First-principles data

r2SCAN with HSE06 band edges run on Ag1 Mo1 O6 P1 in #14, Cr_Mo, 4e site (0.14, 0.1, 0.89) (remark: further charges may be stable) finished: zero phonon line (electron capture at charge 0) = 1.69 eV, relaxation energy (electron capture at charge 0) = 0.72 eV, mean phonon energy (electron capture at charge 0) = 79 meV, classical barrier to nonradiative capture (electron capture at charge 0) = 0.32 eV, emission peak if radiative (electron capture at charge 0) = 0.96 eV, emission width at 300 K (electron capture at charge 0) = 0.59 eV